First-principles data

At the DFT-r2SCAN level, trigonal FeTiAs2 (space group P-3m1) shows a gain of a spin spiral over the lowest collinear order of 0.0 meV per magnetic atom, a twist of the spin spiral of 0 ° per nm and an angle from collinear of the spiral's nearest spins that turn of 0.00 °.